DFT results

With DFT-r2SCAN, we obtain for CrSnSeF2 in P4/mmm a resistivity times mean free path along worst axis of 78.1 ×10⁻¹⁶ Ω m² and a spin polarisation of current of 99 %.
With DFT-r2SCAN, we obtain for Sc3Cu3GeSi2 in No. 189 a field gradient Vzz (Si) of -2.12 ×10²¹ V/m² and a field gradient's asymmetry (Si) of 0.00.
Calculations on the Td-WTe2(001)/tetragonal ZnSnP2(110) interface with r2SCAN+rVV10 (remark: this method failed a lab check: work of separation) yield a work of separation of 0.26 J/m².
With DFT-r2SCAN, we obtain for the (110) surface plane of Pd5Sn in No. 12 (film 10.8 angstroms in thickness) a mean distance to the nearest neighbour of 2.723 Å, a distance between the film's outermost nuclei of 9.478 Å and a shortest distance between two atoms of 2.670 Å.
With MACE-MPA-0 (machine-learned potential), we obtain for Nb3CoAl3Ga2 in No. 189 an elastic constant C44 of 120.4 GPa, a Poisson's ratio (Hill average) of 0.312, a longitudinal speed of sound in a polycrystal of 6.239 km/s, a transverse speed of sound in a polycrystal of 3.263 km/s and an elastic Debye temperature of 438.3 K.
With r2SCAN+rVV10 with HSE06 band edges, we obtain for P42/mmc PtS(101) on F-43m CdS(110) a valence offset (film less substrate) of 1.05 eV and a conduction offset (film less substrate) of 0.505 eV.
Calculations on Zr4PdHg in No. 123 with BLYP yield a volume of 22.4 Å³/atom.
With optB88-vdW, we obtain for LiInSSe in No. 24 an energy of formation of -1.01 eV/atom.